* W₂TaN₅ (Cmcm): r²SCAN unit cell volume 394.6 Å³, number of formula units Z 4
* Rh₃Ru₃Ta₂ (Pm): rVV10 unit-cell volume 121.0 Å³, number of formula units Z 1
* Zr26FeP27 (Fm-3m): r²SCAN volume of the unit cell (Z = 4) 3983 Å³
* AuInSe2 (P3m1): GGA-PBEsol conventional cell volume (4 atoms) 110.3 Å³
* NiFeRuSi₆ (Imm2): RPBE unit cell volume (18 atoms) 251.9 Å³
* PtW₂Ta (Fm3̄m): r²SCAN unit-cell volume 261.3 Å³, number of formula units Z 4
* NiCl₂ (nickel chloride) (Imm2): r²SCAN+U+rVV10 unit cell volume 231.2 Å³, number of atoms in the cell 12
* PbAuNd (P3̄m1): SevenNet-0 (machine-learned potential) unit cell volume 170.3 Å³, number of formula units Z 2
* HfGeO4 (P-4m2): MACE-MPA-0+D3(BJ) (machine-learned potential) unit-cell volume 63.26 Å³, number of atoms in the cell 6, volume per atom 10.54 Å³
* ZrCS (C2/m): PET-OMat-S (machine-learned potential) volume of the conventional unit cell (Z = 4) 180.6 Å³
* Ti₄Ge₃O (Cmmm): GGA-PBEsol conventional cell volume (16 atoms) 243.2 Å³
* Gd₈O₈Br₃ (C2/m): r²SCAN+rVV10 unit-cell volume (Z = 2) 750.9 Å³, volume per atom 19.76 Å³
* LiBH₄ (lithium borohydride) (P2₁2₁2₁): r²SCAN cell volume (Z = 4) 201.1 Å³, volume per atom 8.380 Å³
* Ag₄PtTi₇ (C2/m): GGA-PBEsol cell volume 386.9 Å³, number of atoms in the cell 24
* Zn₃AuSr (Fmm2): vdW-DF cell volume (Z = 4) 445.0 Å³
* galena (lead sulfide): PET-OMat-S (machine-learned potential) volume of the conventional unit cell (Z = 4) 216.3 Å³, volume per atom 27.04 Å³